Calculated properties

Al₂CoPt (Pmc2₁, #26) by DFT (PBEsol) → cell volume V (8 atoms) 107.8 Å³
P₂Se₆TlY (P2₁, #4) by DFT (r2SCAN) → cell volume V (Z = 2) 538.2 Å³